Simulation summary

The (100) face of TaTiSi2 (Cmmm) (3.6 Å film) was studied in PET-OMat-S (machine-learned potential), where its γ_surf equals 1.9 J m⁻².
The (10-10) face of YSc2N3 (P-3m1) (5.6 Å film) was studied in MACE-MPA-0 (machine-learned potential), where its γ_surf equals 2.3 J m⁻².
Within r2SCAN meta-GGA, the (211) surface of W4CoSi (I422) is found to have a γ_surf of 3.1 J m⁻².
The (001) face of CsRh2Sb2 (I4/mmm) was studied in r²SCAN+rVV10, where its γ_surf equals 0.4 J m⁻².
The (310) face of W2B (I4/mcm) was studied in DFT (PBE), where its γ_surf equals 3.3 J m⁻².
The (010) face of marcasite-type FeP2 (Pnnm) (16.9 Å film) was studied in r²SCAN+rVV10 (remark: doubtful: it includes the strain energy of another functional's geometry), where its γ_surf equals 2.1 J m⁻².
Within r²SCAN+rVV10, the (111) surface of Li5Pd8Bi3 (Pm-3m) is found to have a γ_surf of 1.1 J m⁻².
Within r2SCAN meta-GGA, the (011) face of VAs (Cmcm) is found to have a γ_surf of 1.5 J m⁻².
The (11-20) face of HgZnS2 (P3m1) (5.9 Å film) was studied in PET-MAD-S 1.6 (machine-learned potential), where its γ_surf equals 0.3 J m⁻².
The (001) face of MgOs3B4 (Cmcm) was studied in r²SCAN+rVV10, where its γ_surf equals 2.9 J m⁻².
The (001) surface of CsBaNi4As4 (P4/mmm) (no spin) was studied in DFT (PBE), where its γ_surf equals 0.2 J m⁻².
The (11-20) face of CdZnSSe (R3m) (8.0 Å film) was studied in PBE+D3(BJ) (remark: doubtful: it includes the strain energy of another functional's geometry), where its γ_surf equals 0.5 J m⁻².
The (20-21) face of LuMgIn (P-62m) was studied in DFT (PBE), where its γ_surf equals 1.0 J m⁻².
The (112) surface of TaAs (I41md) was studied in r2SCAN meta-GGA, where its γ_surf equals 2.0 J m⁻².
Within PET-OMat-S+D3(BJ) (machine-learned potential), the (100) face of FeGa3 (P42/mnm) (15.4 Å film) is found to have a γ_surf of 2.0 J m⁻².
Within r²SCAN+rVV10, the (0001) face of Sr2CuSi (P63/mmc) is found to have a γ_surf of 0.4 J m⁻².
The (11-20) surface of MgGeN2 (P3m1) (8.0 Å film) was studied in DFT (PBEsol), where its γ_surf equals 1.2 J m⁻².
The (021) face of Ta3Ru2CuSn3 (Cc) was studied in r2SCAN meta-GGA (remark: may be polar), where its γ_surf equals 2.0 J m⁻².
The (11-20) face of PbZnSSe (P3m1) (3.9 Å film) was studied in DFT-LDA (remark: doubtful: the cells may differ in a second way, such as a distortion that only some of them made, so their differences needn't come from the stated change), where its γ_surf equals 0.1 J m⁻².
The (11-20) face of In2CS (P3m1) (7.6 Å film) was studied in DFT-LDA (remark: doubtful: it includes the strain energy of another functional's geometry), where its γ_surf equals 0.9 J m⁻².
The (001) face of Hf2GaSb3 (P-4m2) was studied in r2SCAN meta-GGA, where its γ_surf equals 0.8 J m⁻².
Experiment gives Ag (Fm-3m) a mean surface energy of 1.14 J/m² (crystal-vapor). Within DFT (PBEsol), the (0001) face of Ag (R-3m) (4.7 Å film) is found to have a γ_surf of 1.0 J m⁻².
The (10-14) face of Ba2CuO2Cl (R-3m) was studied in r²SCAN+rVV10, where its γ_surf equals 0.5 J m⁻².
Within r2SCAN meta-GGA, the (101) face of ThCr2Si2-type BaRh2As2 (7.7 Å film) is found to have a γ_surf of 0.8 J m⁻².